Formula, Symmetry, System, Functional, Result
Ba7MnFe6F34, C2/m, -, r2SCAN+U, stiffness coefficient c44 23.0 GPa; stiffness coefficient c55 21.3 GPa; stiffness coefficient c66 32.9 GPa; stiffness coefficient c15 2.2 GPa; stiffness coefficient c25 -0.3 GPa; stiffness coefficient c35 -1.4 GPa
CdInSbS(11-20) surface, R3m, d_slab = 6.6 Å, hybrid DFT (HSE06), calculated E_g (direct) 1.805 eV